First-principles data

With DFT (r2SCAN), we obtain for tetragonal RbScOF2 (space group No. 123) a density of 4.18 g/cm³, an energy above competing phases of 118 meV/atom and a cohesive energy of 5.41 eV/atom.

With DFT (r2SCAN), we obtain for monoclinic Na2MgSnS4 (space group No. 10) a density of 3.25 g/cm³ and a cohesive energy of 3.56 eV/atom.

With r2SCAN+rVV10, we obtain for tetragonal BaIn2Te4 (space group No. 97) a density of 5.57 g/cm³, an energy above competing phases of 12 meV/atom and a cohesive energy of 3.45 eV/atom.

With DFT (r2SCAN), we obtain for hexagonal NaNbSe2 (space group No. 194) a density of 5.57 g/cm³, an energy above competing phases of 12 meV/atom and a cohesive energy of 4.32 eV/atom.

With r2SCAN+rVV10, we obtain for monoclinic RuPdP4 (space group No. 4) a density of 5.97 g/cm³, an energy above competing phases of 73 meV/atom and a cohesive energy of 4.75 eV/atom.

Calculations on LiTaO2 (space group P63/mmc) with DFT-PBE yield a density of 9.39 g/cm³ and a cohesive energy of 6.36 eV/atom.

Calculations on tetragonal MnRuO4 (space group No. 109) with r2SCAN+U yield a density of 6.11 g/cm³, an energy above competing phases of -1 meV/atom and a states at Fermi level of 0.09 per eV per atom.

With r2SCAN+rVV10, we obtain for tetragonal NH4B5O8·4H2O (space group No. 82) a density of 1.32 g/cm³, an energy above competing phases of 64 meV/atom and a cohesive energy of 4.87 eV/atom. As measured, NH4B5O8(H2O)4 (orthorhombic, Aea2) has a density of 1.58 g/cm³.

With DFT (r2SCAN), we obtain for tetragonal CeMg4NiAg4 (space group No. 83) a density of 6.41 g/cm³, a cohesive energy of 2.82 eV/atom and a states at Fermi level of 0.57 per eV per atom.

Calculations on cubic BaPbAlTaO6 (space group No. 216) with DFT (r2SCAN) yield a density of 8.70 g/cm³, an energy above competing phases of 39 meV/atom and a cohesive energy of 6.21 eV/atom.

Calculations on hexagonal Li4NiSn (space group No. 191) with DFT (r2SCAN) yield a density of 3.76 g/cm³, a cohesive energy of 2.58 eV/atom and a states at Fermi level of 0.41 per eV per atom.

With DFT (r2SCAN), we obtain for monoclinic VNi2Pd4Pt3 (space group No. 6) a density of 13.90 g/cm³, an energy above competing phases of 47 meV/atom, a cohesive energy of 4.93 eV/atom and a states at Fermi level of 0.88 per eV per atom.